Calculated properties

Within MACE-MPA-0 (machine-learned potential), Ge1 Si2 Sn1 Zr6 (space group Amm2) is found to have a volume of the conventional unit cell of 398.0 Å³ and a number of formula units Z of 2.

Within PET-OMat-S (machine-learned potential), Co2 Ni1 Si2 V1 (space group P2_1/m) is found to have a volume of the conventional unit cell of 138.5 Å³ and a number of atoms in the cell of 12.

F2 H4 K1 Na5 (space group Cmmm) was studied in vdW-DF-cx, where its volume of the conventional unit cell equals 370.9 Å³ and its number of formula units Z equals 2.

Within MACE-MPA-0 (machine-learned potential), Ba1 Ca2 Mg2 Sn2 (space group R-3m) is found to have a volume of the conventional unit cell (hexagonal axes) of 662.2 Å³ and a number of atoms in the cell of 21.

Within r²SCAN, ordered Al0.875In0.125P (space group P-3m1) is found to have a volume of the conventional unit cell of 266.0 Å³ and a number of atoms in the cell of 16.

TiNi3 (space group Pmmn) was studied in HSE06, where its volume of the conventional unit cell (Z = 2) equals 91.29 Å³.

Within r²SCAN, CaMgGeO4 olivine is found to have a volume of the conventional unit cell (Z = 4) of 358.1 Å³.

Ba1 Hf2 O6 Sn1 (space group Pmm2) was studied in PBEsol, where its volume of the conventional unit cell equals 141.4 Å³ and its number of atoms in the cell equals 10.

As3 Ga4 In2 Sb3 (space group P3m1) was studied in PBEsol, where its volume of the conventional unit cell equals 329.3 Å³ and its number of formula units Z equals 1.

Ge1 Li2 Zn1 (space group F-43m) was studied in AM05, where its volume of the conventional unit cell equals 225.0 Å³ and its number of atoms in the cell equals 16.

ScTiTaO6 (space group P21/c) was studied in r²SCAN, where its volume of the conventional unit cell (Z = 4) equals 403.6 Å³ and its volume per atom equals 11.21 Å³.

In32 S31 Sb2 Te15 (space group Cm) was studied in HSEsol, where its volume of the conventional unit cell equals 5066 Å³ and its number of atoms in the cell equals 160.

Al2 Co1 Fe4 (space group R-3m) was studied in r²SCAN, where its volume of the conventional unit cell (hexagonal axes, 42 atoms) equals 502.7 Å³ and its volume per atom equals 11.97 Å³.

Within r²SCAN, Be2 Ge1 N2 O1 (space group Cc) is found to have a volume of the conventional unit cell of 204.2 Å³, a number of atoms in the cell of 24 and a volume per atom of 8.510 Å³.

Pb1 Se3 Sn2 (space group P2_1/m) was studied in PET-OMat-S (machine-learned potential), where its volume of the conventional unit cell (12 atoms) equals 344.0 Å³.

Within r²SCAN, Fe1 Si2 (space group P4/mmm) is found to have a volume of the conventional unit cell of 36.67 Å³, a number of formula units Z of 1 and a volume per atom of 12.22 Å³.